DFT results

| crystal | space group | theory | unit cell volume (Z = 2) [Å³] | volume per atom [Å³] |
|---|---|---|---|---|
| orthorhombic mercury zinc telluride HgZn₂Te₃ | Imm2 | vdW-DF3-opt2 | 369.4 | 30.79 |